| Formula | Theory | Conventional cell volume [Å³] | Number of atoms in the cell |
|---|---|---|---|
| bcc elemental lithium | r2SCAN meta-GGA | 42.04 | 2 |